{"formula": "KTP-type potassium germanyl phosphate", "case": "Tm replacing K, site at 0.12 0.78 0.25, multiplicity 4, Wyckoff letter a", "xc": "r2SCAN with HSE06 band edges", "remark": "further charges may be stable", "zero-phonon energy for hole capture at a centre of charge 0 [eV]": 3.51, "relaxation energy for hole capture in charge state 0 [eV]": 1.53, "average phonon energy ⟨ħω⟩ for hole trapping at a defect of charge 0 [meV]": 64, "lower limit of the Huang-Rhys parameter for hole capture at q = 0": 23.9, "classical NMP hole-capture barrier (initial charge state 0) [eV]": 0.64, "peak photon energy emitted if hole capture by the 0 charge state is radiative [eV]": 1.98}
{"formula": "ordered Hg₀.₂₅Cd₀.₇₅Te", "sg": "P4̄3m", "case": "Te self-interstitial", "xc": "r2SCAN+rVV10 with HSE06 band edges", "ZPL of the conduction-band-to-defect transition (initial charge state +1) [eV]": 0.83, "Franck-Condon shift dFC for capture of an electron by a center of charge +1 [eV]": 0.24, "free-to-bound emission peak (radiative electron capture, initial q = +1) [eV]": 0.59, "FWHM at room temperature of the luminescence from electron capture by a centre of charge +1 [eV]": 0.26}
{"formula": "edgarbaileyite (Hg₆Si₂O₇)", "case": "N replacing O, Wyckoff position 4i (0.19, 0, 0.88)", "xc": "r2SCAN with HSE06 band edges", "ZPL of the conduction-band-to-defect transition (initial charge state 0) [eV]": 1.43, "mean phonon energy of the q → q − 1 electron-capture transition with q = 0 [meV]": 48, "FWHM at room temperature of the luminescence from electron capture by a centre of charge 0 [eV]": 0.49}
{"formula": "zinc-blende ZnSe", "case": "Zr replacing Zn", "xc": "DD-RSH-CAM", "remark": "further charges may be stable", "zero-phonon energy for hole capture at a centre of charge +1 [eV]": 1.68, "relaxation energy for hole capture in charge state +1 [eV]": 0.36, "average phonon energy ⟨ħω⟩ for hole trapping at a defect of charge +1 [meV]": 26, "lower limit of the Huang-Rhys parameter for hole capture at q = +1": 14.0, "classical NMP hole-capture barrier (initial charge state +1) [eV]": 1.19, "peak photon energy emitted if hole capture by the +1 charge state is radiative [eV]": 1.32}
{"formula": "2H-MoSe2", "sg": "P63/mmc", "case": "F on Se's site", "xc": "r2SCAN+rVV10 with HSE06 band edges", "remark": "The perfect crystal gains by a distortion that a defect or a carrier set off in another calculation, so it is probably unstable at 0 K, and these numbers are for the undistorted form", "ZPL of the conduction-band-to-defect transition (initial charge state +1) [eV]": 0.84, "Franck-Condon shift dFC for capture of an electron by a center of charge +1 [eV]": 0.29, "mean phonon energy of the q → q − 1 electron-capture transition with q = +1 [meV]": 22, "lower limit of the Huang-Rhys parameter for electron capture at q = +1": 13.1, "classical electron capture barrier for charge state +1 [eV]": 0.26, "free-to-bound emission peak (radiative electron capture, initial q = +1) [eV]": 0.55}
{"formula": "PtS₂ (platinum(IV) sulfide)", "sg": "R3̄m", "case": "H interstitial", "xc": "r2SCAN+rVV10 with HSE06 band edges", "zero-phonon energy for hole capture at a centre of charge 0 [eV]": 1.39, "relaxation energy for hole capture in charge state 0 [eV]": 0.72, "peak photon energy emitted if hole capture by the 0 charge state is radiative [eV]": 0.67, "spectral width of the emission at room temperature (h⁺ capture, initial q = 0) [eV]": 0.47}
{"formula": "columbite-type zinc metavanadate", "case": "H interstitial", "xc": "r2SCAN with HSE06 band edges", "zero-phonon energy for hole capture at a centre of charge 0 [eV]": 2.63, "relaxation energy for hole capture in charge state 0 [eV]": 0.73, "average phonon energy ⟨ħω⟩ for hole trapping at a defect of charge 0 [meV]": 81, "lower limit of the Huang-Rhys parameter for hole capture at q = 0": 9.1, "classical NMP hole-capture barrier (initial charge state 0) [eV]": 1.23, "peak photon energy emitted if hole capture by the 0 charge state is radiative [eV]": 1.90}
{"formula": "Sr₆SnO₈", "sg": "Fm3̄m", "case": "Sr vacancy", "xc": "r2SCAN with HSE06 band edges", "ZPL of the conduction-band-to-defect transition (initial charge state -1) [eV]": 2.31, "Franck-Condon shift dFC for capture of an electron by a center of charge -1 [eV]": 1.06, "mean phonon energy of the q → q − 1 electron-capture transition with q = -1 [meV]": 43, "lower limit of the Huang-Rhys parameter for electron capture at q = -1": 24.4, "classical electron capture barrier for charge state -1 [eV]": 0.37, "free-to-bound emission peak (radiative electron capture, initial q = -1) [eV]": 1.25}
{"formula": "titania(B)", "sg": "C2/m", "case": "Cl replacing O, Wyckoff position 4i (0.13, 0, 0.5)", "xc": "r2SCAN with HSE06 band edges", "remark": "further charges may be stable", "zero-phonon energy for hole capture at a centre of charge 0 [eV]": 3.93, "relaxation energy for hole capture in charge state 0 [eV]": 0.56, "average phonon energy ⟨ħω⟩ for hole trapping at a defect of charge 0 [meV]": 90, "lower limit of the Huang-Rhys parameter for hole capture at q = 0": 6.2, "classical NMP hole-capture barrier (initial charge state 0) [eV]": 5.09, "peak photon energy emitted if hole capture by the 0 charge state is radiative [eV]": 3.37}
{"formula": "Ir₂S₃ (iridium sesquisulfide)", "sg": "Pbcn", "case": "S self-interstitial", "xc": "r2SCAN with HSE06 band edges", "ZPL of the conduction-band-to-defect transition (initial charge state +1) [eV]": 1.16, "Franck-Condon shift dFC for capture of an electron by a center of charge +1 [eV]": 0.29, "free-to-bound emission peak (radiative electron capture, initial q = +1) [eV]": 0.87, "FWHM at room temperature of the luminescence from electron capture by a centre of charge +1 [eV]": 0.29}
{"formula": "α-germanium monosulfide", "case": "Ge on the S site", "xc": "r2SCAN+rVV10 with HSE06 band edges", "remark": "further charges may be stable", "ZPL of the conduction-band-to-defect transition (initial charge state 0) [eV]": 0.96, "Franck-Condon shift dFC for capture of an electron by a center of charge 0 [eV]": 0.26, "mean phonon energy of the q → q − 1 electron-capture transition with q = 0 [meV]": 20, "lower limit of the Huang-Rhys parameter for electron capture at q = 0": 13.3, "classical electron capture barrier for charge state 0 [eV]": 0.46, "free-to-bound emission peak (radiative electron capture, initial q = 0) [eV]": 0.70}
{"formula": "NaBa₃TaO₆", "sg": "R3̄c", "case": "Na on the Ba site", "xc": "r2SCAN with HSE06 band edges", "ZPL of the conduction-band-to-defect transition (initial charge state 0) [eV]": 3.87, "Franck-Condon shift dFC for capture of an electron by a center of charge 0 [eV]": 1.18, "mean phonon energy of the q → q − 1 electron-capture transition with q = 0 [meV]": 48, "lower limit of the Huang-Rhys parameter for electron capture at q = 0": 24.6, "classical electron capture barrier for charge state 0 [eV]": 1.54, "free-to-bound emission peak (radiative electron capture, initial q = 0) [eV]": 2.69}